Simulation summary

According to PBEsol, Zr2CoRh2Ni3 (F222) has a conventional cell volume of 859.7 Å³ and a number of atoms in the cell of 64.